Simulation summary

Within PET-MAD-S 1.6 (machine-learned potential), tetragonal W2MoV3Si3 (tungsten molybdenum vanadium silicide) in I4mm, #107 is found to have a volume of the conventional unit cell of 249.5 Å³ and a number of formula units Z of 2.

tetragonal NiRhAs (nickel rhodium arsenide) in P4/nmm, #129 was studied in DFT-r2SCAN, where its unit cell volume (6 atoms) equals 78.48 Å³ and its volume per atom equals 13.08 Å³.

Within rVV10, K2EuGeSe5 in P21/c is found to have a unit cell volume of 1062 Å³ and a number of formula units Z of 4.

cubic CaPtSi (calcium platinum silicide) in P213, #198 was studied in r2SCAN+D3(BJ)+SOC, where its conventional cell volume (12 atoms) equals 250.4 Å³ and its volume per atom equals 20.87 Å³.

Within SevenNet-0 (machine-learned potential), orthorhombic Ta2Se5 (tantalum selenide) in Cmmm, #65 is found to have a unit cell volume (Z = 2) of 412.2 Å³.

Cu5NiGa2S8 in Imm2 was studied in DFT-r2SCAN, where its cell volume V (Z = 2) equals 570.9 Å³.

tetragonal SnRaLiNaSe4 in I-4, #82 was studied in mBEEF, where its volume of the unit cell (16 atoms) equals 474.6 Å³.

tetragonal intermetallic V2CoPt in P4/mmm, #123 was studied in DFT-r2SCAN, where its conventional cell volume (4 atoms) equals 51.52 Å³.

tetragonal K2Mg2SbBi in P4mm, #99 was studied in DFT-PBEsol, where its volume of the conventional unit cell (6 atoms) equals 192.8 Å³.

Within PBE+D3(BJ), hexagonal GaInSeTe in P-6m2, #187 is found to have a unit-cell volume of 236.5 Å³ and a number of formula units Z of 2.

Within mBEEF, orthorhombic AuGe4 (gold germanide) in Ccce, #68 is found to have a cell volume (20 atoms) of 367.7 Å³.

tetragonal intermetallic MnRh5Ga4 in P4/mmm, #123 was studied in DFT-r2SCAN, where its cell volume V (10 atoms) equals 136.3 Å³.

Within DFT-r2SCAN, orthorhombic Ag3BiSe4 (silver bismuth selenide) in Pmm2, #25 is found to have a unit-cell volume of 227.1 Å³ and a number of atoms in the cell of 8.

TaWMo4 in Cmmm was studied in PET-OMat-S (machine-learned potential), where its conventional cell volume equals 194.3 Å³ and its number of atoms in the cell equals 12.

Within vdW-DF3-opt2, trigonal Ca2MgSe3 (calcium magnesium selenide) in P-3m1, #164 is found to have a unit-cell volume (6 atoms) of 143.2 Å³ and a volume per atom of 23.86 Å³.

A15 niobium stannide was studied in PBE+D3, where its cell volume equals 145.1 Å³ and its number of formula units Z equals 2.

monoclinic intermetallic YCuAl in C2/m, #12 was studied in DFT-PBEsol, where its volume of the conventional unit cell (Z = 4) equals 225.5 Å³.

Within PBE+U, SrCr2F8 in C2/m is found to have a cell volume of 259.2 Å³ and a number of atoms in the cell of 22.

orthorhombic lanthanum orthotellurate (La2TeO6) in P212121, #19 was studied in DFT-PBEsol, where its volume of the unit cell equals 537.1 Å³ and its number of formula units Z equals 4.

Within MACE-MPA-0 (machine-learned potential), Ti3Cu2Ru in Pmmn is found to have a unit-cell volume of 174.9 Å³, a number of atoms in the cell of 12 and a volume per atom of 14.58 Å³.

monoclinic ZnCu2SiSe3S in Cm, #8 was studied in DFT-r2SCAN, where its volume of the conventional unit cell equals 323.7 Å³ and its number of formula units Z equals 2.

monoclinic HfZrCl8 (hafnium zirconium chloride) in P2, #3 was studied in PBE+D3(BJ) (remark: doubtful), where its unit-cell volume equals 274.1 Å³ and its number of formula units Z equals 1.

Within DFT-PBEsol, FeB-type titanium monosilicide is found to have a unit cell volume of 116.0 Å³ and a number of atoms in the cell of 8.

Within DFT-r2SCAN, rhombohedral intermetallic La2Mg12Ag5 in R-3m, #166 is found to have a volume of the conventional unit cell (hexagonal axes) of 1269 Å³ and a number of atoms in the cell of 57.

Sc3Zn2Al in P-3m1 was studied in DFT (LDA), where its cell volume equals 105.2 Å³ and its number of atoms in the cell equals 6.

Within DFT-PBEsol, rhombohedral KSmTe2 (potassium samarium telluride) in R-3m, #166 is found to have a cell volume (hexagonal axes, Z = 3) of 433.3 Å³.

Within DFT-r2SCAN, ZnHgSeTe in P3m1 is found to have a volume of the unit cell (12 atoms) of 347.4 Å³.

Within DFT-r2SCAN, tetragonal CuUAsN in P4/nmm, #129 is found to have a volume of the conventional unit cell of 123.0 Å³ and a number of formula units Z of 2.

Within r2SCAN+rVV10, monoclinic ZrOSCl6 in P21/c, #14 is found to have a cell volume of 997.6 Å³ and a number of atoms in the cell of 36.

tetragonal intermetallic Nb14MoGa in P4/mmm, #123 was studied in DFT-r2SCAN, where its cell volume V (Z = 1) equals 283.0 Å³.

Within DFT-r2SCAN, orthorhombic intermetallic Tm2Cu2Pb in Cmmm, #65 is found to have a cell volume V (Z = 2) of 208.3 Å³.

Within DFT-r2SCAN, rhombohedral HfRu3C (hafnium ruthenium carbide) in R-3m, #166 is found to have a conventional cell volume (hexagonal axes, Z = 3) of 200.7 Å³.